Computed values

MoFe2Pt8 (C2/m, monoclinic); DFT-r2SCAN; calculated band gap: 0.0 eV
MgYAuAg, (110) film, about 7 Å thick; WC; calculated band gap: 0.0 eV
LaMnSbO6 (P312, trigonal), (10-10) biaxial strain, ε = -3%; B3PW91; calculated band gap: 4.4 eV
Pd3Te8 (R-3); r²SCAN+rVV10; calculated band gap: 0.0 eV
MgVO2 (R-3m, rhombohedral); r²SCAN+U; calculated band gap: 2.4 eV
Zn4O3S (I-42m); DFT-r2SCAN; calculated band gap: 1.3 eV
Ge2As2S7 (Pba2, orthorhombic); DFT-r2SCAN; calculated band gap: 2.7 eV
Hf2Ti2N3 (Imm2, orthorhombic); HSE12; calculated band gap: 0.0 eV